Computed values

Br5ClGeHg, ultrathin sheet
functional: HSE06@PBE
remark: doubtful
ionization potential (IP): 7.61 eV

MoSeTe, ultrathin sheet
functional: DFT-LDA
remark: doubtful
ionization potential (IP): 5.75 eV